Simulation summary

tetragonal AgIr3Y4 (space group P4/mmm) by DFT (r2SCAN) => formation energy -0.74 eV/atom
Lu2Ti0.7Sn1.3O7 (space group Fd-3m), random alloy by DFT (r2SCAN) => formation energy -3.07 eV/atom